{"compound": "KSmF4", "space_group": "Pnma", "system": "(102) surface, ending in F over KF", "method": "DFT-r2SCAN", "remark": "4f levels left out", "filled surface states above valence top [eV]": 0.52, "empty surface states below conduction bottom [eV]": 1.02, "tensile surface stress averaged over directions [N/m]": 0.1}
{"compound": "thortveitite (Sc2Si2O7)", "space_group": "C2/m", "system": "(111) surface, ending in O over ScO", "method": "DFT-r2SCAN", "filled surface states above valence top [eV]": 0.46, "tensile surface stress averaged over directions [N/m]": 0.4}
{"compound": "dolomite-type SrSn(BO3)2(01-12) surface", "system": "half a plane of O termination above B, O, half a plane of O and SrSn", "method": "DFT-r2SCAN", "filled surface states above valence top [eV]": 0.30, "empty surface states below conduction bottom [eV]": 0.26, "tensile surface stress averaged over directions [N/m]": 0.5}
{"compound": "Sr2ZnF6", "space_group": "Cmce", "system": "(011) surface, ending in half a plane of Sr over 3 F, half a plane of Sr, ZnF4 (out of Zn2F6) and 2 Sr and, on the other side, ending in ZnF2 (out of Zn2F6) over half a plane of Sr, 3 F, half a plane of Sr and Zn2F6", "method": "DFT-r2SCAN", "filled surface states above valence top [eV]": 0.36, "empty surface states below conduction bottom [eV]": 0.87, "mean tensile surface stress averaged over directions [N/m]": 0.3}
{"compound": "SrNi2(PO4)2(01-1) surface", "space_group": "No. 2", "system": "O termination above O and O", "method": "r2SCAN+U", "filled surface states above valence top [eV]": 0.11, "empty surface states below conduction bottom [eV]": 0.51, "tensile surface stress averaged over directions [N/m]": 0.9}
{"compound": "strontium yttrium gallium sulfide (Sr2YGaS5)", "space_group": "No. 36", "system": "(100) facet, Sr2YGaS5 termination above Sr2YGaS5", "method": "DFT-r2SCAN", "filled surface states above valence top [eV]": 0.43, "tensile surface stress averaged over directions [N/m]": 0.0}
{"compound": "BaSb2F12(-111) surface", "space_group": "No. 2", "system": "F termination above half a plane of F, F, Sb, F, 2 F and Ba", "method": "r2SCAN+rVV10", "filled surface states above valence top [eV]": 0.17, "tensile surface stress averaged over directions [N/m]": 0.1}